Computed values

formula, symmetry, method, L*, CIELAB red-green coordinate a*, colour coordinate b*, C*
La6Rh2IrPt, R3, r2SCAN, 72, 1, -1, 2
La2AuZn3Ge4, P-4m2, r2SCAN, 81, 0.00, 0.00, 1